{"compound": "Ni₄Sr₂SiGe", "space_group": "No. 11", "method": "r2SCAN", "unit cell volume [Å³]": 299.3, "number of formula units Z": 2}
{"compound": "ZnBiAsO", "space_group": "No. 166", "method": "SevenNet-0 (machine-learned potential)", "unit cell volume (hexagonal axes, Z = 6) [Å³]": 467.3}